Computed values

crystal  space group  case  theory  remark  result
Li<sub>2</sub>NiGaO<sub>4</sub>  P2/m  -  r2SCAN+U  -  E<sub>hull</sub> 35 meV/atom; theoretical density 4.98 g/cm³
cadmium fluoride (111) [Fm-3m] on lanthanum oxide (0001) [P-3m1]  -  -  r2SCAN+rVV10  -  work of separation (WoS) 1.67 J/m²; shortest interatomic distance across the interface 2.34 angstrom; potential step due to the interface dipole 1.30 eV
Zn<sub>2</sub>VS<sub>4</sub>  I-4  -  SevenNet-l3i5 (machine-learned potential)  -  C<sub>44</sub> 25.69 GPa; highest Γ-point phonon frequency of the simulation cell 365.1 cm-1; VRH Poisson's ratio 0.275; longitudinal acoustic velocity (polycrystalline average) 4.367 km/s; polycrystalline transverse sound velocity 2.434 km/s; Debye temperature derived from elastic moduli 290.2 K
film of calcium zirconate (001) [Pnma] on yttrium platinum antimonide (110) [F-43m]  -  -  r2SCAN+rVV10 with HSE06 band edges  -  hole barrier from CaZrO<sub>3</sub> into YPtSb -4.15 eV; electron barrier from YPtSb into CaZrO<sub>3</sub> 0.84 eV
DyCd<sub>2</sub>  P6/mmm  -  DFT (r2SCAN)  -  electron–phonon coupling constant λ 0.66; partial λ of the lowest three phonon branches relative to λ<sub>tot</sub> 62 %; superconducting transition temperature neglecting 4f magnetic moments 1.6 K; anisotropic superconducting T<sub>c</sub> neglecting 4f magnetic moments 2.0 K; McMillan superconducting critical temperature in the absence of 4f moments 1.8 K; T<sub>c</sub> (Allen-Dynes, no 4f moments) 1.8 K
Sc8MgC5  C2/m  -  DFT (r2SCAN)  -  interband part of Im ε(ω) at a photon energy of 3 eV 8.5; interband part of Im ε(ω) at a photon energy of 5 eV 6.1
Be<sub>2</sub>Si<sub>2</sub>As<sub>3</sub>P  C2  -  DFT (r2SCAN)  -  VB1–VB2 splitting 0.00 eV
Si  -  O migration by the vacancy mechanism, diamond-cubic, on Si's site, paired with a vacancy of Si, charge -1, unpaired electrons: 1  RPA+ on HSE06's orbitals  The program warned of excitonic_instability at the lowest form or on the highest hop, so an electronic state may not be the lowest; In HSE06 the form with 3 unpaired electrons is 0.09 eV lower, and its own barrier is 2.28 eV; The program warned of gap_may_close and lost_moment; this method missed its lab check  3D migration barrier 1.52 eV
A15 Nb<sub>3</sub>Te  -  -  DFT (r2SCAN)  -  vibrational Helmholtz free energy at 50 K 31 meV/atom; vibrational Helmholtz free energy at 100 K 28 meV/atom; vibrational Helmholtz free energy at 200 K 11 meV/atom; vibrational Helmholtz free energy at 298 K -17 meV/atom; vibrational Helmholtz free energy at 600 K -146 meV/atom; vibrational Helmholtz free energy at 1000 K -377 meV/atom
ramsdellite titanium(IV) oxide  Pnma  -  DFT (r2SCAN)  -  average Bader volume per Ti atom 6.9 Å3; average Bader volume per O atom 13.5 Å3
LaGaSnGe  Pmmm  -  DFT (r2SCAN)  -  lanthanum electric field gradient (V<sub>zz</sub>) -3.19 ×10²¹ V/m²; quadrupole asymmetry parameter for lanthanum 0.65; magnitude of C<sub>Q</sub>(La) 15.9 MHz; highest La NQR frequency 3.25 MHz; gallium electric field gradient (V<sub>zz</sub>) 5.65 ×10²¹ V/m²; quadrupole asymmetry parameter for gallium 0.45
Ca2Ru2SnSi  P4mm  -  DFT (r2SCAN)  -  G 39.8 GPa; modulus of elasticity 98.7 GPa; ν 0.24; theoretical density 5.40 g/cm³; hydrostatic bulk modulus 58.9 GPa; universal anisotropy 1.1